DFT results

r2SCAN meta-GGA predicts that Cd₂Sn₃S₄ (space group R3̄m, No. 166) has a unit cell volume (hexagonal axes) of 693.4 Å³ and a number of formula units Z of 3.

MACE-MPA-0 (machine-learned potential) predicts that Ga₄AlIn₃P₈ (space group R3m, No. 160) has a unit cell volume (hexagonal axes) of 1107 Å³ and a number of atoms in the cell of 48.

PET-MAD-S 1.6 (machine-learned potential) predicts that BaTa₂Se₆ (space group C2/m, No. 12) has a unit cell volume of 551.3 Å³ and a number of atoms in the cell of 18.

r2SCAN+rVV10 gives SrMgP2O7 (space group C2/c) a unit cell volume (Z = 4) of 612.5 Å³.